First-principles data

diyttrium carbide (Y2C) in Cmcm, #63 by r2SCAN meta-GGA (remark: elastically unstable) → elastic tensor component C11 162 GPa, elastic tensor component C12 16.0 GPa, elastic tensor component C13 27.4 GPa, elastic tensor component C22 78.4 GPa, elastic tensor component C23 42.8 GPa, elastic tensor component C33 141 GPa
C2H6N4S in P-1, #2 by r2SCAN+rVV10 → elastic tensor component C45 -0.3 GPa, elastic tensor component C46 -1.5 GPa, elastic tensor component C56 0.2 GPa
C8H16Mn3N6O16 in P-1, #2 by r2SCAN+U+rVV10 → elastic tensor component C11 57.7 GPa, elastic tensor component C12 32.5 GPa, elastic tensor component C13 27.0 GPa, elastic tensor component C22 32.8 GPa, elastic tensor component C23 27.7 GPa, elastic tensor component C33 104 GPa
GaInSrZn2 in Imm2, #44 by r2SCAN meta-GGA → elastic tensor component C44 39.4 GPa, elastic tensor component C55 40.6 GPa, elastic tensor component C66 29.6 GPa
C13H20O2 in Cc, #9 by r2SCAN+rVV10 → elastic tensor component C46 2.9 GPa
Ba6PdCu in P-31c by r2SCAN meta-GGA → elastic tensor component C11 22.0 GPa, elastic tensor component C12 7.6 GPa, elastic tensor component C13 6.2 GPa, elastic tensor component C33 25.9 GPa, elastic tensor component C44 4.8 GPa, elastic tensor component C15 -0.2 GPa
C15H13KN2OS2 in P-1 by r2SCAN+rVV10 → elastic tensor component C24 0.8 GPa, elastic tensor component C25 -2.0 GPa, elastic tensor component C26 2.4 GPa, elastic tensor component C34 1.1 GPa, elastic tensor component C35 -1.5 GPa, elastic tensor component C36 1.1 GPa
CuPd4Zn5 in P4/mmm, #123 by r2SCAN meta-GGA → elastic tensor component C11 212 GPa, elastic tensor component C12 114 GPa, elastic tensor component C13 144 GPa, elastic tensor component C33 169 GPa, elastic tensor component C44 89.0 GPa, elastic tensor component C66 68.1 GPa
BaGaSr3 in C2/m, #12 by r2SCAN meta-GGA → elastic tensor component C46 -1.5 GPa
Se6Sn4Sr in P1, #1 by r2SCAN+rVV10 → elastic tensor component C44 9.4 GPa, elastic tensor component C55 14.4 GPa, elastic tensor component C66 8.8 GPa, elastic tensor component C14 -1.4 GPa, elastic tensor component C15 2.2 GPa, elastic tensor component C16 -1.4 GPa
Y5Mo2O12 in Pmn21 by r2SCAN+U → elastic tensor component C44 55.4 GPa, elastic tensor component C55 67.2 GPa, elastic tensor component C66 80.9 GPa
As2Cu5O12 in P-1, #2 by r2SCAN meta-GGA → elastic tensor component C24 4.5 GPa, elastic tensor component C25 11.9 GPa, elastic tensor component C26 5.3 GPa, elastic tensor component C34 -12.5 GPa, elastic tensor component C35 35.9 GPa, elastic tensor component C36 0.4 GPa
Cl8Mn3Na in C2/m, #12 by r2SCAN+U+rVV10 → elastic tensor component C44 5.6 GPa, elastic tensor component C55 4.7 GPa, elastic tensor component C66 19.8 GPa, elastic tensor component C15 -1.2 GPa, elastic tensor component C25 3.1 GPa, elastic tensor component C35 0.4 GPa
Ca4ZrN4 in P-1 by r2SCAN meta-GGA → elastic tensor component C24 -5.1 GPa, elastic tensor component C25 -1.5 GPa, elastic tensor component C26 1.6 GPa, elastic tensor component C34 -6.8 GPa, elastic tensor component C35 5.6 GPa, elastic tensor component C36 11.4 GPa
Ga8RuSc2 in P4/mmm, #123 by r2SCAN meta-GGA → elastic tensor component C11 174 GPa, elastic tensor component C12 36.0 GPa, elastic tensor component C13 65.4 GPa, elastic tensor component C33 173 GPa, elastic tensor component C44 53.8 GPa, elastic tensor component C66 38.2 GPa
Au4BaLa3 in Pm, #6 by r2SCAN meta-GGA → elastic tensor component C44 19.0 GPa, elastic tensor component C55 12.9 GPa, elastic tensor component C66 21.8 GPa, elastic tensor component C15 -0.8 GPa, elastic tensor component C25 0.2 GPa, elastic tensor component C35 2.4 GPa
SeS2 in C2 by r2SCAN+rVV10 → elastic tensor component C11 26.9 GPa, elastic tensor component C12 3.4 GPa, elastic tensor component C13 25.3 GPa, elastic tensor component C22 18.2 GPa, elastic tensor component C23 9.9 GPa, elastic tensor component C33 63.3 GPa
MgO4Ti2 in P1, #1 by r2SCAN+U → elastic tensor component C44 83.4 GPa, elastic tensor component C55 79.5 GPa, elastic tensor component C66 24.2 GPa, elastic tensor component C14 -0.3 GPa, elastic tensor component C15 -0.2 GPa, elastic tensor component C16 1.9 GPa
MgTiZr in P4/nmm, #129 by r2SCAN meta-GGA → elastic tensor component C11 137 GPa, elastic tensor component C12 35.8 GPa, elastic tensor component C13 43.4 GPa, elastic tensor component C33 127 GPa, elastic tensor component C44 52.2 GPa, elastic tensor component C66 0.3 GPa
La3Ni4 in Immm, #71 by r2SCAN meta-GGA → elastic tensor component C11 92.1 GPa, elastic tensor component C12 53.0 GPa, elastic tensor component C13 48.5 GPa, elastic tensor component C22 87.5 GPa, elastic tensor component C23 61.0 GPa, elastic tensor component C33 64.2 GPa
InPS3Se in P1, #1 by r2SCAN+rVV10 → elastic tensor component C44 22.2 GPa, elastic tensor component C55 23.3 GPa, elastic tensor component C66 14.2 GPa, elastic tensor component C14 0.6 GPa, elastic tensor component C15 -0.9 GPa, elastic tensor component C16 -0.3 GPa
Na2HgO2 in I4/mmm by r2SCAN meta-GGA → elastic tensor component C11 83.4 GPa, elastic tensor component C12 19.2 GPa, elastic tensor component C13 23.8 GPa, elastic tensor component C33 190 GPa, elastic tensor component C44 12.8 GPa, elastic tensor component C66 24.1 GPa
Fe3Al2Si4 in Cmcm by r2SCAN meta-GGA → elastic tensor component C44 103 GPa, elastic tensor component C55 125 GPa, elastic tensor component C66 117 GPa
NbSSe in P-3m1, #164 by r2SCAN+rVV10 → elastic tensor component C11 168 GPa, elastic tensor component C12 59.1 GPa, elastic tensor component C13 10.8 GPa, elastic tensor component C33 44.7 GPa, elastic tensor component C44 12.0 GPa, elastic tensor component C14 -0.5 GPa
Ag2CuS2 in Immm by r2SCAN meta-GGA (remark: elastically unstable) → elastic tensor component C11 122 GPa, elastic tensor component C12 35.8 GPa, elastic tensor component C13 57.3 GPa, elastic tensor component C22 101 GPa, elastic tensor component C23 68.1 GPa, elastic tensor component C33 111 GPa
Pd3Rb2S4 in Fmmm, #69 by r2SCAN meta-GGA → elastic tensor component C44 8.1 GPa, elastic tensor component C55 7.8 GPa, elastic tensor component C66 10.8 GPa
AlLa3Ni8 in R3m, #160 by r2SCAN meta-GGA (remark: elastically unstable) → elastic tensor component C11 130 GPa, elastic tensor component C12 109 GPa, elastic tensor component C13 83.3 GPa, elastic tensor component C33 184 GPa, elastic tensor component C44 9.6 GPa, elastic tensor component C14 12.7 GPa
K3VO(CO3)(O2)2 in Cm by r2SCAN meta-GGA → elastic tensor component C46 -0.4 GPa
BiMn2O12Sr3Ti2 in C2/m, #12 by r2SCAN+U → elastic tensor component C46 -6.2 GPa
VW2Ir3 in Pmmm by r2SCAN meta-GGA → elastic tensor component C11 682 GPa, elastic tensor component C12 226 GPa, elastic tensor component C13 105 GPa, elastic tensor component C22 578 GPa, elastic tensor component C23 227 GPa, elastic tensor component C33 677 GPa
palladium(II) fluorosulfate (PdS2O6F2) in P-3, #147 by r2SCAN+rVV10 → elastic tensor component C15 1.6 GPa
C12H20Cl8N2Ni3O2 in P-1 by r2SCAN+rVV10 → elastic tensor component C45 -0.2 GPa, elastic tensor component C46 0.1 GPa, elastic tensor component C56 -1.4 GPa